First-principles data

Q: What does DFT-HSE06 give for a Sn-on-In antisite defect (SnIn) in NaInSnS4 (I-4, No. 82)?
A: The (+/−) defect level above the top of the valence band is 2.39 eV and the (+/−) defect level below the bottom of the conduction band is 0.79 eV.

Task: estimate the r2SCAN with HSE06 band edges result for Zn vacancy in YZnAsO (P4/nmm) (remark: further charges may be stable).
Answer: (0/2−) defect level above the top of the valence band 0.04 eV and (0/2−) defect level below the bottom of the conduction band 1.76 eV

Q: What does r2SCAN with HSE06 band edges give for a vacant Sn site (VSn) in BiSnSbO6 (P-31c, No. 163) (remark: further charges may be stable)?
A: The (3−/4−) defect level above the top of the valence band is 0.98 eV and the (3−/4−) defect level below the bottom of the conduction band is 2.46 eV.

Task: estimate the DD-RSH-CAM result for an Al-on-Zn substitution (AlZn) in RbZn2(HPO4)(PO4) (P-1, No. 2) (site 2i at 0.11 0.12 0.77).
Answer: (+/−) defect level above the top of the valence band 7.81 eV and (+/−) defect level below the bottom of the conduction band 1.34 eV

Task: estimate the DD-RSH-CAM result for S vacancy in BaSF (C2/m).
Answer: (+/0) defect level above the top of the valence band 0.83 eV and donor ionization energy (+/0) 4.08 eV

Task: estimate the DFT-HSE06 result for a F-on-Se substitution (FSe) in AgInTeSe (Cc, No. 9).
Answer: (+/0) defect level above the top of the valence band 0.91 eV and donor ionization energy (+/0) 0.01 eV

Q: What does DFT-HSE06 give for a samarium substitutional on silver in AgGaS₃Zn (#8) (remark: further charges may be stable; 4f levels left out)?
A: The (2+/0) defect level above the top of the valence band is 1.61 eV and the (2+/0) defect level below the bottom of the conduction band is 0.32 eV.

Task: estimate the DFT-r2SCAN result for an oxygen divacancy (VO–VO) in monoclinic HfO2 (remark: at or just beyond a band edge in HSE06).
Answer: (3−/4−) defect level above the top of the valence band 4.99 eV

Q: What does DFT-HSE06 give for a Sn-on-In substitution (SnIn) in In2Te2Se (Cc, No. 9) (site 4a at 0.05 0.26 0.51)?
A: The (+/0) defect level above the top of the valence band is 1.28 eV, the donor ionization energy (+/0) is 0.41 eV, the acceptor ionization energy (0/−) is 1.35 eV and the (0/−) defect level below the bottom of the conduction band is 0.33 eV.

Q: What does r2SCAN with HSE06 band edges give for Al on Ge's site in LiGeBO4 (I-4) (remark: further charges may be stable)?
A: The acceptor ionization energy (0/−) is 2.26 eV and the (0/−) defect level below the bottom of the conduction band is 4.53 eV.

Q: What does DFT-HSE06 give for a Li-on-Mg substitution (LiMg) in Ba2MgGa2P4 (C2/m, No. 12)?
A: The (+/−) defect level above the top of the valence band is 0.60 eV and the (+/−) defect level below the bottom of the conduction band is 0.31 eV.

Q: What does r2SCAN+rVV10 with HSE06 band edges give for a vacant Hf site (VHf) in HfSnS3 (Pnma, No. 62) (remark: further charges may be stable)?
A: The (0/2−) defect level above the top of the valence band is 0.49 eV, the (0/2−) defect level below the bottom of the conduction band is 1.18 eV, the (2−/3−) defect level above the top of the valence band is 0.91 eV, the (2−/3−) defect level below the bottom of the conduction band is 0.76 eV, the (3−/4−) defect level above the top of the valence band is 0.96 eV and the (3−/4−) defect level below the bottom of the conduction band is 0.71 eV.

Q: What does PBE0 give for Al on Zr's site next to N on O's site in monoclinic ZrO2 (P21/c) (remark: Al_Zr–N_O(+4) has rearranged away from the named sites)?
A: The (4+/3+) defect level above the top of the valence band is 1.46 eV.

Q: What does DFT-HSE06 give for V on Cu's site in Cu2MoS4 (P-42m)?
A: The (+/0) defect level above the top of the valence band is 0.23 eV and the donor ionization energy (+/0) is 1.60 eV.

Task: estimate the r2SCAN+rVV10 with HSE06 band edges result for a Mg-on-Ga substitution (MgGa) in zinc-blende GaSb.
Answer: acceptor ionization energy (0/−) 0.02 eV and (0/−) defect level below the bottom of the conduction band 0.86 eV

Q: What does r2SCAN with HSE06 band edges give for a vacant Ta site (VTa) in M-type TbTaO4 (remark: 4f levels left out)?
A: The acceptor ionization energy (0/−) is 2.02 eV, the (0/−) defect level below the bottom of the conduction band is 3.68 eV, the (−/5−) defect level above the top of the valence band is 2.56 eV and the (−/5−) defect level below the bottom of the conduction band is 3.15 eV.

Task: estimate the DFT-HSE06 result for a Sr-on-Te substitution (SrTe) in melt-quenched amorphous Te33.33O66.67 (mean over sites) (remark: this method failed its lab check; a learned potential made the glass; the carrier often lies away from the defect).
Answer: acceptor ionization energy (0/−) 2.17 eV, (0/−) defect level below the bottom of the conduction band 1.75 eV, (−/2−) defect level above the top of the valence band 1.00 eV, (−/2−) defect level below the bottom of the conduction band 2.93 eV, (0/2−) defect level above the top of the valence band 1.59 eV and (0/2−) defect level below the bottom of the conduction band 2.34 eV

Task: estimate the r2SCAN with HSE06 band edges result for Li on Ca's site in CaSiN2 (Pbca) (site 8c at 0.24 0.51 0.57) (remark: further charges may be stable).
Answer: acceptor ionization energy (0/−) 0.54 eV and (0/−) defect level below the bottom of the conduction band 4.20 eV

Task: estimate the DD-RSH-CAM result for a S-on-Se antisite defect (SSe) in Mg2Zn3SeS4 (I-4m2, No. 119) (remark: further charges may be stable).
Answer: (2+/0) defect level above the top of the valence band 0.02 eV and (2+/0) defect level below the bottom of the conduction band 4.23 eV

Q: What does DFT-HSE06 give for a complex of an O-on-N antisite defect and H at an interstitial site (O_N–H_i) in sinoite (Si2N2O) (remark: O_N–H_i(+2) is lower with its parts further apart)?
A: The (2+/0) defect level above the top of the valence band is 1.92 eV and the (2+/0) defect level below the bottom of the conduction band is 4.69 eV.

Q: What does r2SCAN with HSE06 band edges give for H at an interstitial site (H_i) in RuP3 (P-1, No. 2)?
A: The (+/−) defect level above the top of the valence band is 1.68 eV and the (+/−) defect level below the bottom of the conduction band is 0.25 eV.

Task: estimate the DFT-HSE06 result for F on S's site in Rb2Ag4S3 (C2/m) (site 4i at 0.36 0 0.46) (remark: further charges may be stable).
Answer: (+/−) defect level above the top of the valence band 0.86 eV and (+/−) defect level below the bottom of the conduction band 0.08 eV

Task: estimate the r2SCAN+rVV10 with HSE06 band edges result for a Sb-on-Se substitution (SbSe) in CuP2Se (Pbca, No. 61) (remark: further charges may be stable).
Answer: acceptor ionization energy (0/−) 0.06 eV and (0/−) defect level below the bottom of the conduction band 1.40 eV

Q: What does DFT-HSE06 give for a Mg-on-Y substitution (MgY) in YAg2GaS4 (P1, No. 1) (site 1a at 0.38 0.59 0.97)?
A: The (+/0) defect level above the top of the valence band is 0.24 eV, the donor ionization energy (+/0) is 1.51 eV, the acceptor ionization energy (0/−) is 0.34 eV and the (0/−) defect level below the bottom of the conduction band is 1.42 eV.